1. Mg$_{2}$Pd$_{3}$Au$_{3}$ [#47]: r2SCAN meta-GGA Fermi-level density of states g(E$_{F}$) in the presence of SOC 0.19 per eV per atom
2. Cu$_{3}$Sb$_{2}$ [#72]: r2SCAN meta-GGA Fermi-level density of states g(E$_{F}$) in the presence of SOC 0.40 per eV per atom